First-principles data

AgPN2 [I-42d] by r2SCAN meta-GGA => volume of the conventional unit cell (Z = 4) 176.5 Å³
Pd3Pt5 [I4/mmm] by PET-OMat-S (machine-learned potential) => volume of the conventional unit cell 246.9 Å³, number of formula units Z 2
wurtz-kesterite Ag2ZnSiS4 by r2SCAN meta-GGA => volume of the conventional unit cell (16 atoms) 333.6 Å³
KNaSe6At2 [R3] by HSE06 hybrid DFT => volume of the conventional unit cell (hexagonal axes) 1289 Å³, number of formula units Z 3
Tl3VSe4 [I-43m] by r2SCAN meta-GGA => volume of the conventional unit cell 479.1 Å³, number of atoms in the cell 16
Zn4SSe2Te [Ama2] by Stillinger-Weber (force field) => volume of the conventional unit cell 753.4 Å³, number of formula units Z 4, volume per atom 23.54 Å³
SrAgZnGa [R3m] by MACE-MPA-0 (machine-learned potential) => volume of the conventional unit cell (hexagonal axes) 295.1 Å³, number of atoms in the cell 12, volume per atom 24.59 Å³
ZrCuSn [Pnma] by r2SCAN meta-GGA => volume of the conventional unit cell 223.6 Å³, number of atoms in the cell 12